* LiMo₂O₄ [Imma]: r²SCAN+U+rVV10 cell volume (Z = 4) 328.2 Å³
* Ag₄BeCl₆ [Cc]: r²SCAN+rVV10 unit-cell volume (44 atoms) 953.0 Å³, volume per atom 21.66 Å³
* TlHg2Cl4 [P1]: r²SCAN+rVV10 conventional cell volume 406.0 Å³, number of formula units Z 2, volume per atom 29.00 Å³
* YAlN₂ [P3m1]: rSCAN conventional cell volume (Z = 1) 56.59 Å³, volume per atom 14.15 Å³
* NbMoO₄ [Pmn2₁]: r²SCAN volume of the conventional unit cell 136.7 Å³, number of formula units Z 2
* Cs₆BiSb [P6̄]: GGA-PBE unit cell volume 550.4 Å³, number of atoms in the cell 8
* WNbSi4 [C2/m]: BLYP unit-cell volume 180.4 Å³, number of formula units Z 2
* Al2WMo [P4mm]: LDA unit cell volume 59.19 Å³, number of formula units Z 1
* Y3Pd2Au3 [P-62m]: r²SCAN cell volume 170.0 Å³, number of atoms in the cell 8, volume per atom 21.25 Å³
* inverse spinel magnesium gallate [P4₁22]: r²SCAN unit-cell volume 282.8 Å³, number of atoms in the cell 28
* Ga₂PAs [P3m1]: revTPSS conventional cell volume (4 atoms) 86.16 Å³, volume per atom 21.54 Å³
* VRu₅ZrN₇ [R3m]: r²SCAN volume of the conventional unit cell (hexagonal axes) 431.1 Å³, number of atoms in the cell 42
* Ga₄AsN₃ [Cm]: PET-MAD-S 1.6 (machine-learned potential) cell volume 221.5 Å³, number of formula units Z 2
* Sr₂Ge₂Si [P4₂/mcm]: r²SCAN cell volume (20 atoms) 559.0 Å³
* wurtzite AlAs [P63mc]: MS2 unit cell volume (Z = 2) 91.90 Å³
* lithium indium oxide [I4₁/amd]: PET-OMAD-S (machine-learned potential) unit-cell volume 175.2 Å³, number of formula units Z 4
* CdHg₃MgSe₅ [C222₁]: r²SCAN volume of the unit cell (40 atoms) 1151 Å³
* Zr₃GaN [Cmcm]: r²SCAN+D3(BJ)-ATM unit cell volume 340.3 Å³, number of formula units Z 4, volume per atom 17.01 Å³
* sodium monouranate [I4/mmm]: r²SCAN+D3(BJ) unit cell volume 216.4 Å³, number of atoms in the cell 14
* CdZr₂N [R3m]: GGA-PBEsol unit-cell volume (hexagonal axes) 204.9 Å³, number of formula units Z 3
* NaCu₃TiSe₄ [P4̄3m]: r²SCAN+rVV10 cell volume V (9 atoms) 197.6 Å³, volume per atom 21.96 Å³
* Mg₄PbSiO₈ [F4̄3m]: optB88-vdW volume of the conventional unit cell 627.2 Å³, number of atoms in the cell 56
* BaNpO3 [Pm-3m]: HISS conventional cell volume (5 atoms) 85.22 Å³, volume per atom 17.04 Å³
* Ga₈P₃NAs₄ [R3m]: GFN1-xTB (tight binding) unit-cell volume (hexagonal axes, 48 atoms) 1054 Å³
* GaAl₃N₄ [C2/m]: OFR2 cell volume V 137.2 Å³, number of formula units Z 2
* NaGaSn [P6₃mc]: r²SCAN+rVV10 unit-cell volume (Z = 2) 136.7 Å³, volume per atom 22.79 Å³
* Cs₂ScCl₅ [P4/mmm]: SCAN+rVV10 cell volume (8 atoms) 271.2 Å³
* Cu₇P [Fm3̄m]: BLYP conventional cell volume (32 atoms) 415.9 Å³
* Ga4In2N4SbP [Cm]: GGA-PBEsol volume of the conventional unit cell 382.0 Å³, number of atoms in the cell 24
* MgAlCrO₄ spinel [Imma]: r²SCAN+U unit cell volume 277.5 Å³, number of atoms in the cell 28
* V3S4 [C2/m]: r²SCAN (remark: not the ground state) volume of the conventional unit cell 218.3 Å³, number of formula units Z 2, volume per atom 15.59 Å³
* TiVSi2C4 [Pm]: PET-MAD-S 1.6 (machine-learned potential) volume of the unit cell 90.16 Å³, number of atoms in the cell 8, volume per atom 11.27 Å³